Computed values

At the r²SCAN+U+rVV10 and HSE06 level, FeC2O4·2H2O in C2/c shows an ε_inf of 2.55, a phonon contribution to the static permittivity of 2.43, a n of 1.60, a birefringence δ of 0.241, a below-bandgap Fresnel reflectance of 0.053 and an α_el of 9.62 Å³ per formula unit.
According to r²SCAN, Zn4Cd2Se4STe in P1 has a lowest zone-center optical phonon frequency (negative if imaginary) of 45.36 cm-1, an average electronic part of the relative permittivity of 6.429 and a static refractive index n(0) averaged over directions of 2.535.
At the r²SCAN level, phenacite-type Ge3N4 (calculated at 600 K) shows a median v_g of heat-carrying phonons along the direction of lowest κ of 2.7 km/s and a median relaxation time of heat-carrying phonons along the lowest-κ direction of 13 ps.
At the HSE level, BiInPd2 in Pbcm shows a computed electronic band gap of 0.00 eV.
At the r²SCAN+U level, Tl2Fe(SO4)2·6H2O in P21/c shows an EFG tensor eigenvalue V_zz for Tl of -3.68 ×10²¹ V/m², an asymmetry parameter η of the Tl EFG tensor of 0.57, an EFG tensor eigenvalue V_zz for Fe of 17.6 ×10²¹ V/m², an asymmetry parameter η of the Fe EFG tensor of 0.26, an EFG tensor eigenvalue V_zz for S of -0.77 ×10²¹ V/m² and an asymmetry parameter η of the S EFG tensor of 0.59.
According to GGA-PBEsol, Mg3Al3Sb3SO2 in Cm has a Voigt–Reuss–Hill shear modulus of 14.22 GPa, a modulus of elasticity (Hill average) of 39.23 GPa, a Poisson's ratio (Voigt–Reuss–Hill average) of 0.379, a polycrystalline longitudinal elastic wave velocity v_l of 4.464 km/s, a shear sound speed (polycrystalline) of 1.969 km/s and an elastic Debye temperature θ_D of 236.2 K.
According to r²SCAN, the (11-20) Zn4Ni3Li2 surface in P-3m1 (NM calculation) has an E_surf of 1.33 J m⁻².
At the AMSET (on r²SCAN's bands) level, MgIn2S4 in Fd-3m shows an electron mobility (μ_e) in the PD of 75.5 cm2/V·s and a hole drift mobility in the photodiode of 7.1 cm2/V·s.
At the PET-OMAD-S (machine-learned potential) level, AgPt2Ru3 in Cm shows a heat of formation of 0.18 eV atom⁻¹.
At the r²SCAN+rVV10 level, BiAu2La in Fm-3m shows a modulus of rigidity of 16.5 GPa, an E of 46.5 GPa, a Poisson ratio (ν) of 0.41, a crystal density of 12.6 g/cm³, a B of 86.6 GPa and a Ranganathan–Ostoja-Starzewski anisotropy index of 3.2.
According to r²SCAN, Ca2GeO4 in P21/c has a √⟨u²⟩ per Cartesian component for Ca at 298 K of 0.088 Å, a √⟨u²⟩ per Cartesian component for Ge at 298 K of 0.069 Å and a √⟨u²⟩ per Cartesian component for O at 298 K of 0.099 Å.
According to r²SCAN, WLuN2 in Pnma has a heat of formation of -1.27 eV atom⁻¹.